First-principles data

formula  symmetry  theory  remark  result
CsPbMoF6  F-43m, no. 216  r²SCAN+U  -  net magnetic moment per formula unit 3.00 μB
Mn2RuNbO6  R3, no. 146  PBE  not the ground state  total magnetic moment 9.00 μB per formula unit
CNCl  Pmmn, no. 59  optB86b-vdW  -  net moment 0.00 μB per formula unit
GeV2S4Se2  P-3m1  r²SCAN+rVV10  another spin order may be lower  net magnetic moment 2.06 μB/formula unit
BaYMn2O6  P4/mmm  PBEsol+U  another spin order may be lower  total spin moment 6.91 μB/formula unit
fluorite-type CrO2  Fm-3m  PBE  another spin order may be lower  total spin moment 2.00 μB/formula unit
Sm3GaS6  Pnnm  r²SCAN  4f moments left out  magnetic moment 0.00 μB/formula unit
Na2GeP2  Ibam, no. 72  r²SCAN  -  total magnetic moment 0.00 μB per formula unit
Ba3CrTa2O9  C2/m  r²SCAN+U  -  net magnetic moment per formula unit 0.00 μB
Hf2CrIr  P4/mmm, no. 123  r²SCAN+rVV10  -  net magnetic moment 1.02 μB per formula unit
Sc6O5  C2/m, no. 12  r²SCAN  -  magnetic moment 0.00 μB per formula unit
CaFe2O3  Pmmn, no. 59  r²SCAN+U  -  net moment per formula unit 0.00 μB